Calculations on RbLiHgF6 (space group P312) with PBEsol yield a volume of the unit cell of 155.8 Å³ and a number of atoms in the cell of 9.